DFT results

F4 Te1 [C2/c, No. 15]
functional: r²SCAN+rVV10
electron density-of-states effective mass: 1.3 m_0
effective density of states for electrons at T = 300 K: 3.7e+19 per cm³
energy separation to the next conduction band: 0.91 eV
hole effective mass mh*: 2.9 m_0
effective hole mass for density of states calculations: 9.0 m_0
VB effective density of states at 300 K: 6.8e+20 per cm³

Ag1 Cd1 F6 [P-1, No. 2]
functional: DFT (r2SCAN)
electron density-of-states effective mass: 9.1 m_0
effective density of states for electrons at T = 300 K: 6.9e+20 per cm³
splitting between the lowest CB and the next like-spin CB: 0.20 eV
hole effective mass mh*: 4.5 m_0
effective hole mass for density of states calculations: 4.2 m_0
VB effective density of states at 300 K: 2.1e+20 per cm³

Ga4 Ge1 Sb2 Se1 [I-42m, No. 121]
functional: r²SCAN+rVV10
electron density-of-states effective mass: 0.082 m_0
effective density of states for electrons at T = 300 K: 5.9e+17 per cm³
energy separation to the next conduction band: 0.99 eV
hole effective mass mh*: 0.34 m_0
effective hole mass for density of states calculations: 0.99 m_0
VB effective density of states at 300 K: 2.5e+19 per cm³

GaSbO4 [P21/c]
functional: DFT (r2SCAN)
electron density-of-states effective mass: 0.26 m_0
effective density of states for electrons at T = 300 K: 3.4e+18 per cm³
energy separation to the next conduction band: 3.94 eV
hole effective mass mh*: 1.6 m_0
effective hole mass for density of states calculations: 1.5 m_0
VB effective density of states at 300 K: 4.8e+19 per cm³

C5H11CuNO7S [P21, No. 4]
functional: r²SCAN+rVV10
electron density-of-states effective mass: 17 m_0
effective density of states for electrons at T = 300 K: 1.8e+21 per cm³
splitting between the lowest CB and the next like-spin CB: 0.00 eV
hole effective mass mh*: 5.7 m_0
effective hole mass for density of states calculations: 4.8 m_0
VB effective density of states at 300 K: 2.6e+20 per cm³

Cs3 Se8 Y3 Zr1 [R-3m, No. 166]
functional: r²SCAN+rVV10
electron density-of-states effective mass: 0.65 m_0
effective density of states for electrons at T = 300 K: 1.3e+19 per cm³
energy separation to the next conduction band: 0.19 eV
hole effective mass mh*: 0.73 m_0
effective hole mass for density of states calculations: 1.8 m_0
VB effective density of states at 300 K: 5.8e+19 per cm³

La1 S3 Y1 [Pnma, No. 62]
functional: r²SCAN+rVV10
electron density-of-states effective mass: 3.0 m_0
effective density of states for electrons at T = 300 K: 1.3e+20 per cm³
energy separation to the next conduction band: 0.00 eV
hole effective mass mh*: 0.68 m_0
effective hole mass for density of states calculations: 0.88 m_0
VB effective density of states at 300 K: 2.1e+19 per cm³

β-CsBiS2
functional: r²SCAN+rVV10
electron density-of-states effective mass: 0.96 m_0
effective density of states for electrons at T = 300 K: 2.4e+19 per cm³
energy separation to the next conduction band: 0.55 eV
hole effective mass mh*: 1.9 m_0
effective hole mass for density of states calculations: 3.7 m_0
VB effective density of states at 300 K: 1.8e+20 per cm³